Crystal, Space group, Case, Functional, Remark, Result
LaPdSi, P-6m2, -, r2SCAN-L, -, enthalpy of formation -0.91 eV per atom
W5B21, P63/m, -, revTPSS, "in the model cell's axes, which needn't be the real crystal's", C11 635 GPa; C12 114 GPa; C13 154 GPa; C33 558 GPa; C44 274 GPa; C66 260 GPa
Hf4Zr2GaSb2, Amm2, -, DFT-PBEsol, -, bulk modulus K 128 GPa
AgCdGaTe3, I-42d, -, "the study of doping limits (r2SCAN+rVV10, against HSE06's band edges)", -, p-type dopability limit above the valence band edge 0.20 eV; n-type Fermi-level pinning position below the conduction band edge 0.348 eV
Na2Cr2SnSe6, C2/m, -, r2SCAN+SOC, -, anisotropy constant K 0.10 MJ/m³; anisotropy energy E_ani 0.081 meV per magnetic atom
Tl2MnSiS4, C2/c, -, r2SCAN+rVV10, -, V/N 25.0 Å³/atom
orthorhombic perovskite PrGaO3, -, -, DFT-r2SCAN, -, per-axis rms displacement of Pr atoms from equilibrium at 298 K 0.068 Å; per-axis rms displacement of Ga atoms from equilibrium at 298 K 0.059 Å; per-axis rms displacement of O atoms from equilibrium at 298 K 0.077 Å
MoWAl2Co4, Amm2, -, MACE-MPA-0 (machine-learned potential), without LO-TO splitting, highest phonon wavenumber at q = 0 (without LO–TO splitting) 399 cm-1
Ca4NF5, Immm, -, DFT-r2SCAN, -, r.m.s. amplitude of vibration of fluorine parallel to the a axis at 298 K 0.097 Å; √⟨u_b²⟩ of F at 298 K 0.111 Å; rms displacement of F along c at 298 K 0.111 Å
Y6ScMg5, Immm, -, DFT-r2SCAN, -, density of states at the Fermi level 1.11 per eV per atom
Ta5Fe, P4/mmm, -1.2% (100) biaxial strain, HSEsol, -, total magnetic moment per atom 0.07 μB/atom
Ba2IrPtN, P4/mmm, -, r2SCAN+rVV10, -, calculated E_gap with SO coupling 0.00 eV